Crystal & Space group & Case & Theory & Remark & Result \\
\hline
C2BiO3 & C2/m & - & r2SCAN+D3(BJ) & without LO-TO splitting & highest optical phonon frequency at Γ 1814 cm⁻¹ \\
MnFe2PtPd2 & C2/m & - & r²SCAN & - & magnetic moment 1.92 μB per atom \\
CsNaTeBr4Cl2 & C2 & - & HSE12 & without LO-TO splitting & highest optical phonon frequency at Γ 259 cm⁻¹ \\
Bi2ZnTiO6 & P4mm & - & HSE & - & calculated Eg 2.57 eV \\
ordered Sn0.75Ge0.25O2 & Immm & substitutional Al on the Ge site, at the chemical potential limit most favorable to the defect & r2SCAN with HSE06 band edges & further charges may be stable & formation energy (charge +1, Fermi level at VBM) 2.11 eV; formation energy (charge -1, Fermi level at VBM) 2.57 eV \\
Mg8IrCu2 & C2/m & - & r²SCAN & - & imaginary dielectric function ε2 (interband only) at 0.5 eV 101; imaginary dielectric function ε2 (interband only) at 0.75 eV 69; imaginary dielectric function ε2 (interband only) at 1 eV 44; imaginary dielectric function ε2 (interband only) at 1.25 eV 28; imaginary dielectric function ε2 (interband only) at 1.5 eV 20; imaginary dielectric function ε2 (interband only) at 2 eV 16 \\
ordered AuIn1.5Ga0.5 & P-4m2 & - & r²SCAN & - & L* value 88; CIELAB a* -1; colour coordinate b* -5; colour coordinate C* (CIELAB) 6 \\
La7Ga3 & P63mc & - & r²SCAN & - & antiferromagnetic ordering temperature 229 K; magnetic ordering temperature in the mean-field approximation 332 K; paramagnetic Curie–Weiss temperature 64 K; total magnon bandwidth W_mag 491 meV \\
PdAg2Zn9 & P-1 & - & r²SCAN & - & Fermi-level DOS projected onto Pd 4d orbitals (per eV per Pd atom) 0.12; Fermi-level DOS projected onto Ag 4d orbitals (per eV per Ag atom) 0.034; Fermi-level DOS projected onto Zn 3d orbitals (per eV per Zn atom) 0.005 \\
Ti3Co5Al2 & P4/mmm & -1.2% isotropic strain within the (001) plane & GGA-PBEsol & - & average DOS within approximately ±0.2 eV of the Fermi level 0.814 states/eV per atom; spin polarization near the Fermi level -0.84 %; highest spin magnetic moment among all atomic sites 0.793 μ_B; magnetocrystalline anisotropy energy (positive for an easy axis) -0.002 meV atom⁻¹; K_MCA (> 0 for an easy axis) -0.028 MJ/m³; atomic orbital magnetic moment (most magnetic element) 0.009 μ_B \\
MnGa2S4 & P-42m & - & r²SCAN & - & CBM effective mass 0.33 mₑ \\
SrZnAl2 & Cmcm & - & r²SCAN & - & 44 component of the elastic stiffness tensor in Voigt notation 21.4 GPa; 55 component of the elastic stiffness tensor in Voigt notation 53.0 GPa; 66 component of the elastic stiffness tensor in Voigt notation 21.5 GPa \\